[r2SCAN with HSE06 band edges] indium gallium zinc oxide [R3m, No. 160], Sn at the Ga position (SnGa) (remark: further charges may be stable): transition level below conduction band (+1/0) = 0.03 eV
[r2SCAN with HSE06 band edges] La3ONS2 [C2/m], F on O's site (remark: further charges may be stable): transition level below conduction band (+1/0) = 0.04 eV
[HSE06 hybrid DFT] wurtzite zinc(II) oxide [P63mc, No. 186], Sc at the Zn position (ScZn) (remark: further charges may be stable): transition level below conduction band (+1/0) = 0.03 eV
[r2SCAN with HSE06 band edges] Sr2Zr3O8 [C2/m, No. 12], N at the O position (NO), on the 4i (0.1, 0, 0.41) site (remark: further charges may be stable): transition level below conduction band (+3/+2) = 4.80 eV, transition level above valence band (+2/0) = 1.39 eV, transition level below conduction band (+2/0) = 4.12 eV, transition level above valence band (0/-1) = 2.06 eV, transition level below conduction band (0/-1) = 3.45 eV